Calculated properties

r2SCAN predicts that LaAg2GaGe (space group P4/nmm) has a net magnetisation of 0.00 μB per formula unit. HSE06 predicts that monoclinic AgZnGaS₃ (silver zinc gallium sulfide) (space group Cm, no. 8) has a net moment per formula unit of 0.00 μB. PBE gives rhombohedral CrNb₃N₄ (chromium niobium nitride) (space group R3̄m, no. 166) (remark: doubtful; another spin order may be lower) a magnetic moment per formula unit of 2.29 μB. r2SCAN gives orthorhombic K₄BN₂Cl (space group Fdd2, no. 43) a total spin moment of 0.00 μB/formula unit.